Simulation summary

With rMS-RPBEl, we obtain for V4SnC2Se [P-6m2] a volume of the conventional unit cell (8 atoms) of 102.5 Å³ and a volume per atom of 12.81 Å³.
Calculations on Cu2InGa [P4/mmm] with MACE-MPA-0 (machine-learned potential) yield a volume of the conventional unit cell of 64.07 Å³ and a number of formula units Z of 1.
With r²SCAN+rVV10, we obtain for LaPd2As2 [I4/mmm] a volume of the conventional unit cell (10 atoms) of 193.3 Å³.
Calculations on Sb2TeSe [P3m1] with LDA yield a volume of the conventional unit cell of 343.0 Å³ and a number of formula units Z of 3.
Calculations on Pb2SnTi3O9 [P4/mmm] with MACE-MPA-0 (machine-learned potential) yield a volume of the conventional unit cell of 187.2 Å³ and a number of atoms in the cell of 15.
With r²SCAN+U, we obtain for gurimite (Ba3V2O8) a volume of the conventional unit cell (hexagonal axes, Z = 3) of 620.1 Å³.
Calculations on HfZr3O8 [P1] with r2SCAN yield a volume of the conventional unit cell (12 atoms) of 136.0 Å³.
Calculations on LaLuSb2 [P4/mmm] with PET-OMat-S (machine-learned potential) yield a volume of the conventional unit cell of 127.5 Å³, a number of atoms in the cell of 4 and a volume per atom of 31.88 Å³.
With r2SCAN, we obtain for SiB12C2 [Cm] a volume of the conventional unit cell (30 atoms) of 228.0 Å³ and a volume per atom of 7.600 Å³.
Calculations on LaHS [P63/mmc] with r2SCAN yield a volume of the conventional unit cell (Z = 2) of 108.9 Å³ and a volume per atom of 18.15 Å³.
Calculations on PbSiGe6 [I-4] with r2SCAN yield a volume of the conventional unit cell of 389.2 Å³ and a number of atoms in the cell of 16.
Calculations on 9R Cu with GFN1-xTB (tight binding) yield a volume of the conventional unit cell (hexagonal axes, 9 atoms) of 125.8 Å³.
With PBEsol, we obtain for In3N2As [I-4m2] a volume of the conventional unit cell (Z = 2) of 228.7 Å³.
With PBEsol, we obtain for Cd4SeSTe2 [Pm] a volume of the conventional unit cell of 241.8 Å³ and a number of atoms in the cell of 8.
With r2SCAN, we obtain for Zn5TeSe4 [I-4m2] a volume of the conventional unit cell of 476.8 Å³ and a number of atoms in the cell of 20.
Calculations on NaTl3Be2F8 [P-3m1] with r2SCAN yield a volume of the conventional unit cell of 211.7 Å³ and a number of atoms in the cell of 14.